[r2SCAN+SOC] SnLaAl (P63/mmc): volume of the conventional unit cell (Z = 2) = 161.1 Å³
[r2SCAN meta-GGA] Cd2SeTe (P3m1): cell volume = 128.1 Å³, number of formula units Z = 1, volume per atom = 32.02 Å³
[r2SCAN meta-GGA] BeAs2 (I41/amd): unit cell volume (Z = 4) = 226.1 Å³, volume per atom = 18.84 Å³
[r2SCAN meta-GGA] GaInZnO4 (R3m): unit cell volume (hexagonal axes, 21 atoms) = 244.4 Å³
[r2SCAN meta-GGA] NiGe3 (P-3m1): unit cell volume = 66.28 Å³, number of formula units Z = 1
[HSE06 hybrid DFT] B2 RhAl (Pm-3m): conventional cell volume (2 atoms) = 26.16 Å³
[SCAN+rVV10] MnFeB8 (P2/m): volume of the conventional unit cell = 70.99 Å³, number of formula units Z = 1
[DFT (PBE)] TiRh (P4/mmm): unit cell volume = 29.91 Å³, number of formula units Z = 1
[vdW-DF2] PdNiMg2 (Fm-3m): unit cell volume = 258.1 Å³, number of atoms in the cell = 16
[r2SCAN+rVV10] Ga2HgSiAs4 (I-4): cell volume (Z = 2) = 370.2 Å³
[r2SCAN+U] KCoO2 (P3121): cell volume = 185.5 Å³, number of formula units Z = 3
[DFT (PBEsol)] Cr2NF (R-3m) (remark: doubtful): cell volume (hexagonal axes) = 122.3 Å³, number of formula units Z = 3, volume per atom = 10.20 Å³